r²SCAN gives the Mg-Ir-Pd compound Mg8Ir2Pd (Immm, No. 71) a formation energy of -0.36 eV atom⁻¹.

r²SCAN gives Ca2Rh2B (C2/c) a formation energy of -0.49 eV atom⁻¹.

r²SCAN+rVV10 gives cesium copper neptunium selenide (CsCuNpSe3) (Cmcm, No. 63) a formation energy of -1.39 eV atom⁻¹.

r²SCAN+rVV10 predicts that C14H8N2O4 (Pc, No. 7) has a formation energy of -0.14 eV atom⁻¹.

r²SCAN gives the Mg-Hf-Cu compound MgHfCu4 (F-43m, No. 216) a formation energy of -0.15 eV atom⁻¹.

r²SCAN predicts that radium bismuth oxide (Ra6Bi2O11) (P1, No. 1) has a formation energy of -2.21 eV atom⁻¹.

r²SCAN+rVV10 predicts that C28H28CdCl2N8 (P-1, No. 2) has a formation energy of -0.08 eV atom⁻¹.

OFR2 predicts that the Sc-Ni-Pd compound Sc2NiPd (P4/mmm, No. 123) (m/n superlattice, m = 2, n = 2) (remark: doubtful: it includes the strain energy of another functional's geometry) has a formation energy of -0.68 eV atom⁻¹.

r²SCAN+rVV10 predicts that Ga2SiTe (P-4m2, No. 115) has a formation energy of -0.17 eV atom⁻¹.

rVV10 gives gold indium gallium telluride (Au2InGaTe4) (P1, No. 1) a formation energy of -0.15 eV atom⁻¹.

r²SCAN+rVV10 gives TaTeS (P21/m) a formation energy of -0.79 eV atom⁻¹.

r²SCAN predicts that the Np-Al compound NpAl4 (Imma, No. 74) has a formation energy of -0.32 eV atom⁻¹.